Computed values

r2SCAN with spin-orbit coupling gives SrMg5SbAs3 [P3m1] a r²SCAN spin-splitting energy ΔE at the VBM of 0.000 meV, an αR (VBM, r2SCAN) of 0.00 eV Å, a spin splitting at the bottom of the conduction band with the r2SCAN meta-GGA of 0.000 meV, a Rashba coupling strength αR at the bottom of the conduction band in r2SCAN of 0.02 eV Å and a r2SCAN VBM valley splitting of 0.000 meV. r2SCAN with spin-orbit coupling gives Cs2O7Tl2V2 [P-3m1, No. 164] a r²SCAN spin-splitting energy ΔE at the VBM of 0.000 meV, an αR (VBM, r2SCAN) of 0.00 eV Å, a spin splitting at the bottom of the conduction band with the r2SCAN meta-GGA of 0.000 meV, a Rashba coupling strength αR at the bottom of the conduction band in r2SCAN of 0.00 eV Å and a r2SCAN VBM valley splitting of 0.000 meV. r2SCAN with spin-orbit coupling gives CuNaSe [P4/nmm, No. 129] a r²SCAN spin-splitting energy ΔE at the VBM of 0.000 meV, an αR (VBM, r2SCAN) of 0.00 eV Å, a spin splitting at the bottom of the conduction band with the r2SCAN meta-GGA of 0.000 meV, a Rashba coupling strength αR at the bottom of the conduction band in r2SCAN of 0.00 eV Å and a r2SCAN VBM valley splitting of 0.000 meV. r2SCAN with spin-orbit coupling gives CuAu-ordered AlCuSe2 [P-4m2, No. 115] a r²SCAN spin-splitting energy ΔE at the VBM of 0.000 meV, an αR (VBM, r2SCAN) of 0.04 eV Å, a spin splitting at the bottom of the conduction band with the r2SCAN meta-GGA of 0.000 meV, a Rashba coupling strength αR at the bottom of the conduction band in r2SCAN of 0.06 eV Å and a single-axis share of the spin texture at the conduction band minimum in r²SCAN of 50 %. r2SCAN with spin-orbit coupling gives I6Na2Po [P-31m, No. 162] a r²SCAN spin-splitting energy ΔE at the VBM of 0.000 meV, an αR (VBM, r2SCAN) of 0.00 eV Å, a spin splitting at the bottom of the conduction band with the r2SCAN meta-GGA of 0.000 meV, a Rashba coupling strength αR at the bottom of the conduction band in r2SCAN of 0.00 eV Å and a r2SCAN VBM valley splitting of 0.000 meV. r2SCAN with spin-orbit coupling predicts that 2H-MoTe2 [P63/mmc] has a r²SCAN spin-splitting energy ΔE at the VBM of 0.000 meV, an αR (VBM, r2SCAN) of 0.00 eV Å, a spin splitting at the bottom of the conduction band with the r2SCAN meta-GGA of 0.000 meV, a Rashba coupling strength αR at the bottom of the conduction band in r2SCAN of 0.00 eV Å and a r2SCAN VBM valley splitting of 0.000 meV. r2SCAN with spin-orbit coupling predicts that CaPb2GeS4 [R-3m] has a r²SCAN spin-splitting energy ΔE at the VBM of 0.000 meV, an αR (VBM, r2SCAN) of 0.00 eV Å, a spin splitting at the bottom of the conduction band with the r2SCAN meta-GGA of 0.000 meV, a Rashba coupling strength αR at the bottom of the conduction band in r2SCAN of 0.00 eV Å and a r2SCAN VBM valley splitting of 0.000 meV. r2SCAN with spin-orbit coupling predicts that CuSeTl [P4/nmm, No. 129] has a r²SCAN spin-splitting energy ΔE at the VBM of 0.000 meV, an αR (VBM, r2SCAN) of 0.00 eV Å, a spin splitting at the bottom of the conduction band with the r2SCAN meta-GGA of 0.000 meV, a Rashba coupling strength αR at the bottom of the conduction band in r2SCAN of 0.00 eV Å and a r2SCAN VBM valley splitting of 0.000 meV.